Calculations on Sc2Hf4In3N3 [C2/c, monoclinic] with DFT-r2SCAN yield a plasma frequency of 3.43 eV, an rms electron group velocity at EF of 5.50 ×10⁵ m/s, an interconnect figure of merit ρλ of 24.1 ×10⁻¹⁶ Ω m², a lowest plasma frequency ωp of 2.12 eV, a largest intraband plasma frequency of 3.93 eV and a product of bulk resistivity and mean free path (ρ0λ) along the optimal axis of 18.7 ×10⁻¹⁶ Ω m².

With DFT-r2SCAN, we obtain for V2PdPt5 [Pbam] a plasma frequency of 3.91 eV, an rms electron group velocity at EF of 3.10 ×10⁵ m/s, an interconnect figure of merit ρλ of 11.5 ×10⁻¹⁶ Ω m², a lowest plasma frequency ωp of 3.78 eV, a largest intraband plasma frequency of 3.97 eV and a product of bulk resistivity and mean free path (ρ0λ) along the optimal axis of 10.9 ×10⁻¹⁶ Ω m².